tetragonal ZrPd5As (P4/mmm) | r²SCAN | wavelength of the dip in R(λ): 400 nm | minimum reflectance of the dip: 46 %